With r2SCAN meta-GGA, we obtain for tetragonal AlPt₉Ta₂ in P4/mmm a states at Fermi level with spin-orbit coupling of 0.47 per eV per atom and a cohesive energy with spin-orbit coupling of 6.10 eV/atom.